We ran HSE06 on ZnRh₂B₂ (I4/mmm) and found that its unit cell volume is 108.1 Å³, its number of formula units Z is 2 and its volume per atom is 10.81 Å³.
When ordered MgGe₀.₅Sn₀.₅N₂ (Pc) is calculated with optB88-vdW, the cell volume V (16 atoms) is 215.1 Å³ and the volume per atom is 13.45 Å³.